Calculated properties

We ran r²SCAN on Li3Sr4H12 (space group I4/mmm) and found that its conventional cell volume is 420.7 Å³ and its number of formula units Z is 2.